Computed values

SnMn$_2$F$_8$ [C2/m]
functional: HSE06
calculated minimum vertical gap between the valence and conduction bands: 4.01 eV
calculated E$_g$ (with SOC): 3.99 eV

NpNaO$_3$ [Cc]
functional: HSE06
calculated minimum vertical gap between the valence and conduction bands: 2.94 eV

Li3YI6 [C2]
functional: HSE06
calculated minimum vertical gap between the valence and conduction bands: 4.11 eV
calculated E$_g$ (with SOC): 3.68 eV
calculated lowest direct energy gap with spin–orbit effects: 3.95 eV

double perovskite LuBa$_2$SbO$_6$
functional: HSE06
calculated minimum vertical gap between the valence and conduction bands: 5.41 eV
calculated E$_g$ (with SOC): 5.41 eV

VNaK$_2$Cl$_6$ [Fm$\bar{3}$m]
functional: HSE06
calculated minimum vertical gap between the valence and conduction bands: 3.11 eV

Sn$_3$PtS$_8$ [R$\bar{3}$m]
functional: GW (G₀W₀@r²SCAN)
calculated minimum vertical gap between the valence and conduction bands: 2.18 eV
Z factor at the valence band edge: 0.76
QP weight at the CBM: 0.77
calculated E$_g$ (with SOC): 2.11 eV
calculated lowest direct energy gap with spin–orbit effects: 2.15 eV

Rb$_4$HCl$_3$ [Cmmm]
functional: HSE06
calculated minimum vertical gap between the valence and conduction bands: 4.99 eV
calculated E$_g$ (with SOC): 4.78 eV

RhAgF$_6$ [Fm$\bar{3}$m]
functional: HSE06
calculated minimum vertical gap between the valence and conduction bands: 0.82 eV

GaRa$_3$N$_3$ [P4/mmm]
functional: r²SCAN
calculated minimum vertical gap between the valence and conduction bands: 0.16 eV

SnCdSbP [I2$_1$2$_1$2$_1$]
functional: r²SCAN+rVV10
calculated minimum vertical gap between the valence and conduction bands: 0.08 eV
calculated E$_g$ (with SOC): 0.00 eV

MoCoSr$_2$O$_6$ [C2/m]
functional: HSE06
calculated minimum vertical gap between the valence and conduction bands: 2.59 eV

TaU$_3$Tl$_2$O$_{12}$ [P$\bar{1}$]
functional: r²SCAN+U
calculated minimum vertical gap between the valence and conduction bands: 1.47 eV
calculated E$_g$ (with SOC): 1.11 eV